Calculated properties

Sr6SeTe5 in C2/m | r²SCAN | unit-cell volume: 876.7 Å³ | number of atoms in the cell: 24
Tl2Pd3Se4 in Fmmm | PET-OMat-S (machine-learned potential) | unit-cell volume (36 atoms): 939.2 Å³
Ta3TiSi4 in Cmc21 | r²SCAN | unit-cell volume: 480.6 Å³ | number of formula units Z: 4
LiEuPSe4 in Ama2 | GGA-PBE | unit-cell volume (Z = 4): 731.1 Å³
RbZn2BO3Cl2 in R32 | SevenNet-0 (machine-learned potential) | unit-cell volume (hexagonal axes): 608.1 Å³ | number of atoms in the cell: 27 | volume per atom: 22.52 Å³
Na2LiO9 in Imm2 | SevenNet-0 (machine-learned potential) (remark: doubtful: it relaxed to a cell whose proportions differ from the given one's by over 8%) | unit-cell volume (24 atoms): 309.6 Å³ | volume per atom: 12.90 Å³
BeHgS2 in R3m | LDA | unit-cell volume (hexagonal axes, Z = 3): 224.0 Å³
TiMo3Si8 in Pm | GGA-PBEsol | unit-cell volume (Z = 1): 169.3 Å³ | volume per atom: 14.11 Å³